{"compound": "BaCu2Se2", "space_group": "I4/mmm, no. 139", "method": "PBE", "volume of the conventional unit cell (10 atoms) [Å³]": 220.7}